LaRhAs in P63/mmc, hexagonal; HSE06; near-Fermi-level density of states (DOS, window half-width ≈ 0.2 eV) 0.795 states/eV per atom
SrAg2GaIn in Imm2; BEEF-vdW; near-Fermi-level density of states (DOS, window half-width ≈ 0.2 eV) 0.486 states/eV per atom
NbAg2 in P6/mmm, hexagonal, under +3.38% shear between [0001] and [1-100]; PBEsol+SOC; near-Fermi-level density of states (DOS, window half-width ≈ 0.2 eV) 0.330 states/eV per atom; average Fermi velocity 4.776 10⁵ m/s
VPd2 in Immm, +1% biaxial strain in the (010) plane; rev-vdW-DF2; near-Fermi-level density of states (DOS, window half-width ≈ 0.2 eV) 0.851 states/eV per atom; average Fermi velocity 3.887 10⁵ m/s
LuPtP (11-20) surface in P-6m2, hexagonal, 8.1 Å thick film; HSE12s+SOC; near-Fermi-level density of states (DOS, window half-width ≈ 0.2 eV) 0.246 states/eV per atom
YPdBi2 in P4/nmm, (100) surface, 9.2 Å film; r2SCAN; near-Fermi-level density of states (DOS, window half-width ≈ 0.2 eV) 0.482 states/eV per atom
purple gold (AuAl2), (001) plane strained biaxially by -1.2%; r2SCAN; near-Fermi-level density of states (DOS, window half-width ≈ 0.2 eV) 0.292 states/eV per atom; average Fermi velocity 11.10 10⁵ m/s; energy difference ΔE with respect to the unstrained lattice 2.143 meV/atom; avg. in-plane stress (+ = tension) -1.556 GPa
NbW2AgAl5 in C2, monoclinic; r2SCAN-L; near-Fermi-level density of states (DOS, window half-width ≈ 0.2 eV) 0.531 states/eV per atom